First-principles data

[DFT-LDA] Sn2As2Se5 in P-3m1, P-3m1 order with 0% unlike pairs: density of electronic states g(E) within roughly 0.4 eV on either side of the Fermi level = 0.413 states/eV per atom